First-principles data

compound, symmetry, case, functional, remark, result
Ba(C2H2O4)(C2O4)·2H2O, C2/c, holes, r2SCAN with spin–orbit coupling, "The holes are so heavy that they may hop rather than move in bands, which the calculation assumes", 600 K Seebeck coefficient when doped to 1e+18 carriers per cubic centimeter 796 uV/K; 600 K Seebeck coefficient when doped to 1e+19 carriers per cubic centimeter 598 uV/K; 600 K Seebeck coefficient when doped to 1e+20 carriers per cubic centimeter 399 uV/K; 600 K Seebeck coefficient when doped to 1e+21 carriers per cubic centimeter 194 uV/K
MgHg2Te3, Cmc2_1, n-type conduction, HSE06 with spin–orbit coupling, -, 600 K Seebeck coefficient when doped to 1e+18 carriers per cubic centimeter -274 uV/K; 600 K Seebeck coefficient when doped to 1e+19 carriers per cubic centimeter -113 uV/K
6H-SiC, P63mc, electrons, r2SCAN with spin–orbit coupling, -, 600 K Seebeck coefficient when doped to 1e+18 carriers per cubic centimeter -633 uV/K; 600 K Seebeck coefficient when doped to 1e+19 carriers per cubic centimeter -435 uV/K; 600 K Seebeck coefficient when doped to 1e+20 carriers per cubic centimeter -240 uV/K; 600 K Seebeck coefficient when doped to 1e+21 carriers per cubic centimeter -78 uV/K
MgInAlF6, P312, holes, HSE06 with spin–orbit coupling, -, 600 K Seebeck coefficient when doped to 1e+18 carriers per cubic centimeter 721 uV/K; 600 K Seebeck coefficient when doped to 1e+19 carriers per cubic centimeter 523 uV/K; 600 K Seebeck coefficient when doped to 1e+20 carriers per cubic centimeter 327 uV/K; 600 K Seebeck coefficient when doped to 1e+21 carriers per cubic centimeter 150 uV/K
Ba2OTe, P4/nmm, n-type conduction, HSE06 with spin–orbit coupling, -, 600 K Seebeck coefficient when doped to 1e+18 carriers per cubic centimeter -475 uV/K; 600 K Seebeck coefficient when doped to 1e+19 carriers per cubic centimeter -280 uV/K; 600 K Seebeck coefficient when doped to 1e+20 carriers per cubic centimeter -111 uV/K
SrBi6V4O20, P-1, n-type conduction, HSE06 with spin–orbit coupling, "The electrons are so heavy that they may hop rather than move in bands, which the calculation assumes", 600 K Seebeck coefficient when doped to 1e+18 carriers per cubic centimeter -745 uV/K; 600 K Seebeck coefficient when doped to 1e+19 carriers per cubic centimeter -546 uV/K; 600 K Seebeck coefficient when doped to 1e+20 carriers per cubic centimeter -347 uV/K; 600 K Seebeck coefficient when doped to 1e+21 carriers per cubic centimeter -144 uV/K
chalcopyrite cadmium germanium arsenide, I-42d, holes, r2SCAN with spin–orbit coupling, "The undoped crystal's own electrons and holes change the coefficient by 10 μV/K or more up to 10¹⁹ per cm³ at 600 K and up to 10¹⁹ at 900 K, and the second set's often at heavier doping and lower temperature too. Those values, of which some even have their sign reversed, hang on the gap, and on giving electrons and holes the same relaxation time. r2SCAN usually makes a gap too narrow. HSE06 gives these bands a gap of 0.52 eV", 600 K Seebeck coefficient when doped to 1e+18 carriers per cubic centimeter 17 uV/K; 600 K Seebeck coefficient when doped to 1e+19 carriers per cubic centimeter 280 uV/K; 600 K Seebeck coefficient when doped to 1e+20 carriers per cubic centimeter 165 uV/K; 600 K Seebeck coefficient when doped to 1e+21 carriers per cubic centimeter 75 uV/K
Hf2O(PO4)2, Cmce, electrons, r2SCAN with spin–orbit coupling, -, 600 K Seebeck coefficient when doped to 1e+18 carriers per cubic centimeter -744 uV/K; 600 K Seebeck coefficient when doped to 1e+19 carriers per cubic centimeter -545 uV/K; 600 K Seebeck coefficient when doped to 1e+20 carriers per cubic centimeter -347 uV/K; 600 K Seebeck coefficient when doped to 1e+21 carriers per cubic centimeter -147 uV/K